Calculated properties

r2SCAN + spin-orbit coupling run on cubic rubidium hexaiodotellurate(IV) (remark: The undoped crystal's own electrons and holes change the coefficient by 10 μV/K or more up to 10¹⁸ per cm³ at 900 K, and the second set's often at heavier doping and lower temperature too. Those values hang on the gap, and on giving electrons and holes the same relaxation time. r2SCAN usually makes a gap too narrow. HSE06 gives these bands a gap of 1.51 eV) finished: undoped Seebeck coefficient (600 K) = -715 μV/K, undoped Seebeck coefficient (900 K) = -520 μV/K
r2SCAN + spin-orbit coupling run on Mg2HfTiN4 (space group P2/m) (remark: The undoped crystal's own electrons and holes change the coefficient by 10 μV/K or more up to 10¹⁸ per cm³ at 900 K, and the second set's often at heavier doping and lower temperature too. Those values hang on the gap, and on giving electrons and holes the same relaxation time. r2SCAN usually makes a gap too narrow. HSE06 gives these bands a gap of 1.54 eV) finished: undoped Seebeck coefficient (best conducting, 600 K) = -182 μV/K, undoped Seebeck coefficient (best conducting, 900 K) = -140 μV/K, undoped Seebeck coefficient (second, 600 K) = -13 μV/K, undoped Seebeck coefficient (second, 900 K) = -57 μV/K, undoped Seebeck coefficient (third, 600 K) = -298 μV/K, undoped Seebeck coefficient (third, 900 K) = -167 μV/K
r2SCAN + spin-orbit coupling run on orthorhombic Ag₂SnTe₃ (space group Cmc2₁) (remark: The undoped crystal's own electrons and holes change the coefficient by 10 μV/K or more up to 10¹⁸ per cm³ at 300 K, up to 10¹⁹ at 600 K and up to 10²⁰ at 900 K, and the second set's often at heavier doping and lower temperature too. Those values, of which some even have their sign reversed, hang on the gap, and on giving electrons and holes the same relaxation time. r2SCAN usually makes a gap too narrow. HSE06 gives these bands a gap of 0.38 eV) finished: undoped Seebeck coefficient (300 K) = -135 μV/K, undoped Seebeck coefficient (600 K) = -99 μV/K, undoped Seebeck coefficient (900 K) = -46 μV/K
r2SCAN + spin-orbit coupling run on tetragonal AgAlGeSe₄ (space group I4̄) finished: undoped Seebeck coefficient (900 K) = -547 μV/K
r2SCAN + spin-orbit coupling run on monoclinic bismuth diselenide (space group C2/m) (remark: The undoped crystal's own electrons and holes change the coefficient by 10 μV/K or more up to 10¹⁸ per cm³ at 600 K and up to 10¹⁹ at 900 K, and the second set's often at heavier doping and lower temperature too. Those values hang on the gap, and on giving electrons and holes the same relaxation time. r2SCAN usually makes a gap too narrow. HSE06 gives these bands a gap of 0.70 eV) finished: undoped Seebeck coefficient (best conducting, 300 K) = -227 μV/K, undoped Seebeck coefficient (best conducting, 600 K) = -107 μV/K, undoped Seebeck coefficient (best conducting, 900 K) = -54 μV/K, undoped Seebeck coefficient (second, 300 K) = 258 μV/K, undoped Seebeck coefficient (second, 600 K) = 226 μV/K, undoped Seebeck coefficient (second, 900 K) = 189 μV/K
HSE06 + spin-orbit coupling run on orthorhombic HfSnS₃ (space group Pnma) finished: undoped Seebeck coefficient (a, 900 K) = 768 μV/K, undoped Seebeck coefficient (b, 900 K) = -601 μV/K, undoped Seebeck coefficient (c, 900 K) = 759 μV/K
HSE06 + spin-orbit coupling run on tetragonal ordered Mg₀.₂₅Hg₀.₅Cd₀.₂₅Te (space group I4̄2m) finished: undoped Seebeck coefficient (600 K) = -505 μV/K, undoped Seebeck coefficient (900 K) = -328 μV/K
HSE06 + spin-orbit coupling run on half-Heusler niobium iron antimonide finished: undoped Seebeck coefficient (900 K) = -268 μV/K